Computed values

## chromium vanadate-III
r2SCAN+U results
Cr RMS displacement per axis at 298 K: 0.062 Å
V RMS displacement per axis at 298 K: 0.062 Å
O RMS displacement per axis at 298 K: 0.080 Å

## tetragonal WTa8 [I4/mmm, no. 139]
r2SCAN meta-GGA results
Ta RMS displacement per axis at 298 K: 0.064 Å
W RMS displacement per axis at 298 K: 0.060 Å